When C18H10S4 (space group P-1) is calculated with r2SCAN+D3(BJ), the cell volume (32 atoms) is 378.3 Å³.

When BePb₃S₄ (space group C2/m, monoclinic) is calculated with PBEsol, the unit cell volume (16 atoms) is 395.6 Å³.

We ran r2SCAN+rVV10 on C₁₅H₂₀Cl₂SiZr (space group P1̄, triclinic) and found that its unit cell volume (78 atoms) is 811.2 Å³.

When shandite-type Ni₃Tl₂S₂ is calculated with PBEsol, the unit cell volume (hexagonal axes) is 348.4 Å³, the number of formula units Z is 3 and the volume per atom is 16.59 Å³.

When Hf₂CoRu₃Si₄ (space group C222, orthorhombic) is calculated with PBEsol, the unit cell volume (Z = 2) is 294.2 Å³.

We ran r2SCAN on BeZn₃Te₂S₂ (space group Cmm2, orthorhombic) and found that its cell volume is 355.7 Å³ and its number of atoms in the cell is 16.

When VW₃Pd₂ (space group P4mm, tetragonal) is calculated with PET-OMat-S (machine-learned potential), the cell volume (6 atoms) is 92.25 Å³ and the volume per atom is 15.38 Å³.

When KLiMgS2 (space group I-4m2) is calculated with MACE-MPA-0+D3(BJ) (machine-learned potential), the unit cell volume (10 atoms) is 215.7 Å³ and the volume per atom is 21.57 Å³.

We ran AM05 on CoNiCu (space group I4mm, tetragonal) and found that its unit-cell volume (6 atoms) is 63.79 Å³.

We ran RPBE on AlBN₂ (space group P3m1, trigonal) and found that its conventional cell volume is 33.78 Å³ and its number of atoms in the cell is 4.

We ran r2SCAN on 3C-silicon carbide (space group F4̄3m, cubic) and found that its cell volume V (8 atoms) is 83.07 Å³ and its volume per atom is 10.38 Å³.

We ran MACE-MPA-0 (machine-learned potential) on SiNbO4 (space group R-3m) and found that its volume of the conventional unit cell (hexagonal axes) is 167.7 Å³, its number of atoms in the cell is 18 and its volume per atom is 9.316 Å³.

When HfZrTiSnS₈ (space group P2/m, monoclinic) is calculated with r2SCAN+rVV10, the unit cell volume is 263.3 Å³, the number of atoms in the cell is 12 and the volume per atom is 21.94 Å³.

When VCoGe2 (space group P4/nmm) is calculated with SevenNet-0 (machine-learned potential) (remark: doubtful: it relaxed to a cell whose proportions differ from the given one's by over 8%), the conventional cell volume is 110.6 Å³ and the number of atoms in the cell is 8.

When indium phosphate (space group P6₂22, hexagonal) is calculated with MACE-MPA-0 (machine-learned potential), the cell volume V (Z = 3) is 337.4 Å³.

When Sc₃CoNi₂ (space group P4/mmm, tetragonal) is calculated with HSE06 (remark: doubtful), the unit cell volume is 97.40 Å³ and the number of formula units Z is 1.

When Ga₂GeSiO₇ (space group Cm, monoclinic) is calculated with r2SCAN+D3(BJ), the unit cell volume is 239.9 Å³ and the number of atoms in the cell is 22.

When FePdAl₂ (space group P4/mmm, tetragonal) is calculated with r2SCAN-L, the unit-cell volume is 51.20 Å³, the number of formula units Z is 1 and the volume per atom is 12.80 Å³.

We ran PBEsol on ScNi₂Ge₂ (space group I4/mmm, tetragonal) and found that its conventional cell volume (Z = 2) is 146.6 Å³ and its volume per atom is 14.66 Å³.

When Li₃Cd₂Cl₇ (space group P1̄, triclinic) is calculated with r2SCAN+rVV10, the volume of the conventional unit cell is 253.1 Å³, the number of atoms in the cell is 12 and the volume per atom is 21.09 Å³.

When Cd₂AuAg (space group Fm3̄m, cubic) is calculated with LDA, the conventional cell volume (Z = 4) is 279.6 Å³.

When Ca2PI (space group R-3m) is calculated with optB88-vdW, the volume of the unit cell (hexagonal axes) is 351.7 Å³ and the number of formula units Z is 3.

We ran r2SCAN on ZrPtSn (space group F-43m) and found that its cell volume V (12 atoms) is 259.4 Å³.

When TaAl (space group P6₃/mmc, hexagonal) is calculated with PBEsol, the conventional cell volume is 67.39 Å³ and the number of formula units Z is 2.